[PBEsol] TiWVC3 in P3m1, +0.5% biaxial strain in the (10-10) plane: V/N = 9.7 Å³ per atom
[r²SCAN] CuHfTi in I4mm, -1.5% [100] uniaxial strain: V/N = 16.8 Å³ per atom
[r²SCAN+rVV10] H3N in P213: V/N = 7.3 Å³ per atom
[r²SCAN+rVV10] Cl6GePb2 in P21/c: V/N = 26.0 Å³ per atom